Zr₃ZnIn₂ (space group P4/mmm) / BEEF-vdW / unit cell volume: 127.1 Å³ / number of atoms in the cell: 6
Mg₃NAs (space group Pnma) / PBEsol / volume of the conventional unit cell (20 atoms): 297.7 Å³
Bi₃InS₆ (space group P2₁/m) / rev-vdW-DF2 / unit cell volume (20 atoms): 512.2 Å³ / volume per atom: 25.61 Å³
Sc₃C₂ (space group R-3m) / r2SCAN / volume of the conventional unit cell (hexagonal axes, Z = 3): 253.4 Å³
Ti4C2AsP (space group P-6m2) / r2SCAN-L / unit-cell volume (Z = 1): 104.0 Å³ / volume per atom: 12.99 Å³
Sr₆In₅Sn (space group Cmmm) / r2SCAN / volume of the conventional unit cell (24 atoms): 799.4 Å³
Ti₄Pt₄Ge₃Si (space group Pmm2) / PET-OMat-S (machine-learned potential) / volume of the conventional unit cell: 212.2 Å³ / number of formula units Z: 1
TiPt₂Ga₂ (space group Pmmn) / r2SCAN / unit cell volume (Z = 2): 167.0 Å³